Computed values

* AuPdSn₄ (space group I4̄m2, No. 119): r2SCAN cell volume (Z = 2) 279.2 Å³
* AlH₃ (space group Pnnm, No. 58): vdW-DF cell volume (24 atoms) 243.6 Å³, volume per atom 10.15 Å³
* BaCa2S3 (space group Immm): r2SCAN unit-cell volume 332.1 Å³, number of formula units Z 2
* YGaS₃ (space group Pnma, No. 62): MACE-MPA-0+D3(BJ) (machine-learned potential) cell volume V (20 atoms) 389.6 Å³, volume per atom 19.48 Å³